{"compound": "Mg2CuLaS4", "space_group": "Cmcm, #63", "system": "electron carriers", "method": "HSE06+SOC", "Seebeck coefficient at 900 K and a carrier concentration of 1e+18 cm⁻³ [uV/K]": -540, "Seebeck coefficient at 900 K and a carrier concentration of 1e+19 cm⁻³ [uV/K]": -344, "Seebeck coefficient at 900 K and a carrier concentration of 1e+20 cm⁻³ [uV/K]": -165}